zirconium cobalt boride Zr2CoB6 [Pbam]; DFT (r2SCAN); distance to the convex hull 20 meV per atom; atomisation energy per atom 6.68 eV/atom; total density of states (TDOS) at EF 0.16 per eV per atom; γ_bare 3.33 mJ/(mol K²); density 6.05 g/cm3
Sr-Mg-Au-Zn compound SrMgAu2Zn [I-4m2]; DFT (r2SCAN); distance to the convex hull 8 meV per atom; atomisation energy per atom 2.98 eV/atom; total density of states (TDOS) at EF 0.45 per eV per atom; γ_bare 5.30 mJ/(mol K²); density 8.51 g/cm3; formation energy per atom including spin-orbit coupling -0.634 eV/atom
SrCd2As2 [P-3m1]; r2SCAN+rVV10; entropy of lattice vibrations at 50 K 31.0 J/(mol K); entropy of lattice vibrations at 100 K 84.5 J/(mol K); entropy of lattice vibrations at 200 K 159.5 J/(mol K); entropy of lattice vibrations at 298 K 206.5 J/(mol K); entropy of lattice vibrations at 600 K 292.5 J/(mol K); entropy of lattice vibrations at 1000 K 356.0 J/(mol K)
SiOF2 [P2_1]; r2SCAN+rVV10; isochoric heat capacity CV at T = 50 K 18.4 J/(mol K); isochoric heat capacity CV at T = 100 K 34.0 J/(mol K); isochoric heat capacity CV at T = 200 K 54.4 J/(mol K); isochoric heat capacity CV at T = 298 K 67.2 J/(mol K); isochoric heat capacity CV at T = 600 K 86.4 J/(mol K); isochoric heat capacity CV at T = 1000 K 94.4 J/(mol K)
manganese silicide MnSi [P2_13], with the lattice vectors of WSi; PBEsol+DMFT; Sommerfeld constant 35.68 mJ/(mol K²); vs measured: unstrained MnSi (B20, P213): Sommerfeld coefficient 36.8 mJ/(mol K²) (polycrystal, zero field, 2-18 K fit including magnetic spin-wave term, relaxation calorimetry)
Mg-Pd-Sn compound MgPd4Sn5 [C2/m]; DFT (r2SCAN); distance to the convex hull 64 meV per atom; atomisation energy per atom 3.86 eV/atom; total density of states (TDOS) at EF 0.35 per eV per atom; γ_bare 8.3 mJ/(mol K²); density 8.47 g/cm3; formation energy per atom including spin-orbit coupling -0.408 eV/atom
CuAl2-type Zr2Ni; DFT (r2SCAN); distance to the convex hull 0.0 meV per atom; atomisation energy per atom 5.65 eV/atom; total density of states (TDOS) at EF 0.94 per eV per atom; γ_bare 6.69 mJ/(mol K²); density 7.29 g/cm3; vs measured: Sommerfeld coefficient 14.55 mJ/(mol K²) (CuAl2 type), density 7.234 g/cm³ (single crystal, 293 K)
copper fluoride Cu2F5 [C2/c]; DFT (r2SCAN); entropy of lattice vibrations at 50 K 8.4 J/(mol K); entropy of lattice vibrations at 100 K 37.1 J/(mol K); entropy of lattice vibrations at 200 K 103.6 J/(mol K); entropy of lattice vibrations at 298 K 157.5 J/(mol K); entropy of lattice vibrations at 600 K 268.8 J/(mol K); entropy of lattice vibrations at 1000 K 355.6 J/(mol K)
Co85B15 metallic glass (at.%); DFT (r2SCAN) (remark: a learned potential made the glass); vibrational contribution to the entropy at 300 K 3.20 k_B per atom; zero-point vibrational energy (ZPVE) 45.1 meV per atom
niobium chromium carbide NbCr3C4 [Pm-3m], -1% (001) biaxial strain; PBEsol+DMFT; Sommerfeld constant 35.864 mJ/(mol K²)
U2PN2 [P-3m1]; DFT (r2SCAN); distance to the convex hull 0.0 meV per atom; atomisation energy per atom 6.38 eV/atom; total density of states (TDOS) at EF 0.54 per eV per atom; γ_bare 6.40 mJ/(mol K²); density 10.76 g/cm3; formation energy per atom including spin-orbit coupling -1.663 eV/atom
BaSrGeO4 [P2_12_12_1]; DFT (r2SCAN); isochoric heat capacity CV at T = 50 K 38.5 J/(mol K); isochoric heat capacity CV at T = 100 K 81.2 J/(mol K); isochoric heat capacity CV at T = 200 K 121.8 J/(mol K); isochoric heat capacity CV at T = 298 K 142.1 J/(mol K); isochoric heat capacity CV at T = 600 K 163.8 J/(mol K); isochoric heat capacity CV at T = 1000 K 170.1 J/(mol K)